Simulation summary

DFT-PBEsol gives a (100) film of PdAuAg (about 9 Å thick (on the ordered crystal's own axes)) a vacuum work function of 5.1 eV.
rMS-RPBEl predicts that the (100) surface of Ta2WMo8 [C2/m] (15.5 Å film) has a vacuum work function of 3.8 eV.